Calculated properties

crystal	symmetry	system	functional	Γ_4ph/Γ_total of heat-carrying phonons at room temperature (r2SCAN+U, BTE) [%]	thermal-conductivity-weighted median phonon mean free path Λ50 at room temperature (Boltzmann transport, r2SCAN with Hubbard U) [nm]
BeCr2O4 (beryllium chromium oxide)	No. 227	temperature: 300	r2SCAN+U	3.9	107.1